Q: What does r²SCAN+rVV10 give for C13H15Cl2NO [P2_1]?
A: The volume of the conventional unit cell (64 atoms) is 615.7 Å³ and the volume per atom is 9.620 Å³.

Q: What does DFT-r2SCAN give for Ag6AsCa6P4Sb [P-6]?
A: The volume of the conventional unit cell (18 atoms) is 378.3 Å³.

Task: estimate the DFT-PBEsol result for BiIn2LuO6 [P-3m1].
Answer: volume of the conventional unit cell (Z = 1) 144.4 Å³

Task: estimate the DFT-r2SCAN result for CuGaPr [Imm2].
Answer: volume of the conventional unit cell 249.1 Å³ and number of formula units Z 4